When Ga2Zr5Si [Cmcm, orthorhombic] is calculated with DFT (r2SCAN), the conventional cell volume is 640.0 Å³, the number of formula units Z is 4 and the volume per atom is 20.00 Å³.